crystal  symmetry  system  method  result
KPuTiO6  P-31c, trigonal  -  r²SCAN+U  absolute local spin moment on Pu including SOC 1.12 μB; net spin magnetisation including spin-orbit coupling 0.96 μB per formula unit
RbCuRhCl6  C2  -  r²SCAN+rVV10 shifted to the HSE06 gap  calculated energy difference ΔE (absorption onset minus band gap) 0.07 eV; photon energy hν at the 10 per micron onset of direct absorption 2.90 eV; absorption coefficient at 589 nm from direct transitions 0.00 per μm; theoretical maximum power conversion efficiency of a 0.5 μm thick solar cell from direct absorption 10.7 %
Se2S6  Fddd, orthorhombic  point defect As_Se  the study of a defect in HSE06 (with r²SCAN+rVV10's lattice and size correction)  donor level below the CBM (HSE06) 2.30 eV; HSE06 acceptor ionisation energy of the defect, measured from the top of the valence band 2.00 eV; deepest defect level from the nearest band edge (HSE06) 0.83 eV
TiNbMo2O6  R3, rhombohedral  at 10 GPa  HSE06  net spin moment 0.30 μB per atom